{"compound": "Rb2Ti6O13", "space_group": "C2/m", "method": "r2SCAN", "44 component of the elastic stiffness tensor in Voigt notation [GPa]": 73.2, "55 component of the elastic stiffness tensor in Voigt notation [GPa]": 44.5, "66 component of the elastic stiffness tensor in Voigt notation [GPa]": 64.3, "15 component of the elastic stiffness tensor in Voigt notation [GPa]": 9.7, "25 component of the elastic stiffness tensor in Voigt notation [GPa]": 2.7, "35 component of the elastic stiffness tensor in Voigt notation [GPa]": 19.1}
{"compound": "IrAsS", "space_group": "P2_13", "system": "cell parameters taken from IrSbS", "method": "r2SCAN", "calculated Eg [eV]": 1.63}